Simulation summary

r2SCAN+U+rVV10 predicts that Mn3SnCl8 [R-3m] has a maximum sphere-projected spin moment of 4.51 μB.
r2SCAN predicts that AgIr4La2Ge3 [P-4m2] has a bulk modulus K of 155 GPa.